## TiZrAs₂ (space group R-3m, rhombohedral)
PET-OMat-S (machine-learned potential) results
unit cell volume (hexagonal axes, 12 atoms): 227.5 Å³
volume per atom: 18.96 Å³